Ga2InCo4Mn (Pmmm, No. 47) | r2SCAN (remark: doubtful) | lowest optical phonon at the zone centre (negative if imaginary) 73.27 cm⁻¹
Ge2ClF4 (P1, No. 1) | r2SCAN | energy above hull 45 meV/atom | cohesive energy 3.82 eV/atom | density 3.24 g/cm³
Ag2CdZn (P4/mmm) | r2SCAN | formation energy -0.1 eV per atom
ZrK2As2S6 (P-3, No. 147) | r²SCAN+rVV10 | distance to the next valence band 0.23 eV
C6H7BrO4 (P21) | r²SCAN+rVV10 | field gradient Vzz (Br) 73.3 ×10²¹ V/m² | field gradient's asymmetry (Br) 0.08 | quadrupole coupling size (Br) 547 MHz | highest NQR line (Br) 274 MHz
AlMnHf4B4 (P-6m2, No. 187) | r2SCAN | computed band gap 0.0 eV
HgCu2GeTeSe3 (Cm, No. 8) | r²SCAN+rVV10 | vibrational free energy (50 K) 23 meV/atom | vibrational free energy (100 K) 17 meV/atom | vibrational free energy (200 K) -9 meV/atom | vibrational free energy (298 K) -47 meV/atom | vibrational free energy (600 K) -205 meV/atom | vibrational free energy (1000 K) -474 meV/atom
Hg7MgTe8 (110) surface (F-43m, No. 216) | r²SCAN+rVV10 | surface energy 0.3 J/m²
W5SiN6 (P3m1, No. 156) | MACE-MPA-0 (machine-learned potential) | formation energy -0.3 eV per atom
MgSiPBi (I212121, No. 24) | r2SCAN | lowest optical phonon at the zone centre (negative if imaginary) 69.50 cm⁻¹
Ca2W2N5 (C2/m), dilute Ag solute | r2SCAN (remark: it replaces Ca) | heat of solution at saturation 0.68 eV | change of volume -1.1 Å³ per solute atom
ZnMgSeS (P3m1, No. 156), antisite Se on the S sublattice (Se_{S}), in the growth that favours it most | r²SCAN with HSE06 band edges (remark: Its formation energy is below zero at every Fermi level, so either the crystal takes up this defect in bulk, or a competing phase that would limit it isn't listed) | formation energy with Fermi level in mid gap -0.26 eV
Mg2BaO3 (Immm, No. 71), -1.5% biaxial strain in the (010) plane | PBEsol | longest distance from Mg to its first shell of neighbours 2.127 Å | strain normal to the (010) plane 1.123 %
Y3MgAg3In2 (Amm2) | r2SCAN | unscreened plasma energy of free electrons 3.71 eV | least unscreened plasma energy over polarisations 2.76 eV | lowest plasmon 11.83 eV | plasmonic quality −ε1/ε2 at 633 nm 0.27 | sunlight absorbed by an opaque piece 41 % | daylight through a 10 nm film 28 %
Al2InNiIr2Ti3 (Amm2, No. 38) | PBEsol | volume 15 Å³ per atom
Ba2Au4InGa3 (P-4m2) | r2SCAN | resistivity times mean free path along worst axis 27.1 ×10⁻¹⁶ Ω m²